Calculated properties

| crystal | space group | method | vertical energy gap from the conduction band edge to the next band up [eV] | minimum VB1–VB2 splitting over states near the VBM [eV] | smallest principal effective mass of holes [m_e] | hole effective mass in the heaviest direction [m_e] | depth of the highest opposite-spin valence state below the valence band maximum [eV] | splitting between the top two valence bands at the VBM [eV] |
|---|---|---|---|---|---|---|---|---|
| GeAs2O7 | P21 | r2SCAN+rVV10 | 2.18 | 0.00 | 3.15 | 11.04 | 0.00 | 0.18 |